Simulation summary

## NbRb<sub>2</sub>F<sub>6</sub> (#164), (0001) facet, Rb termination above 3 F, from the bulk band edges
r2SCAN results
VBM depth below vacuum: 2.95 eV

## dolomite CaMg(CO3)2 (R-3)
r²SCAN0 results
K<sub>0</sub>: 103 GPa
measured: bulk modulus 94.9 GPa (dolomite, single crystal, 298 K, adiabatic)

## CsMnRhCl6 (P312)
r²SCAN + spin-orbit coupling results
anisotropy constant K: 0.012 MJ/m³
MCA energy: 0.019 meV per magnetic atom
spin-only saturation magnetization μ₀M_s: 0.22 T

## SnNaN (#186)
r²SCAN+rVV10 results
E above hull: 0.0 meV per atom
energy of cohesion: 3.36 eV atom⁻¹
calculated density: 5.01 g/cm^3
formation energy with SOC: -0.224 eV atom⁻¹

## Al<sub>2</sub>PtRh (#123)
HSE03 results
softest optical mode frequency at q = 0 (negative if unstable): 95.39 cm^-1

## NbAlSrO<sub>5</sub> (#15)
r2SCAN results
volume: 13.3 A^3/atom

## Ca2Pd5Au2In (P4/mbm)
r2SCAN results
n(In 5p) per atom summed over filled states: 2.1
barycentre of the filled part of the In 5p band referenced to the Fermi energy: -2.89 eV

## Sn<sub>2</sub>Ge<sub>3</sub>S<sub>2</sub>Te<sub>3</sub> (#8), uniaxial strain ε = -1% along [100]
PBEsol results
volume: 25.1 A^3/atom

## cubic YZn(100)/cubic Ge(100) junction
r²SCAN+rVV10 results
d<sub>min</sub> (film–substrate): 2.58 Å
interface dipole Δ: -1.45 eV

## GaCuOS (#14), (001) facet, 14.7-Å-thick slab
LDA results
surface electron affinity: 4.54 eV

## RuTiCaO<sub>6</sub> (#147)
r2SCAN results
volume: 12.5 A^3/atom

## Si<sub>5</sub>CGe<sub>4</sub> (#160), uniaxial strain ε = -3% along [0001]
HSE06 results
volume: 18.7 A^3/atom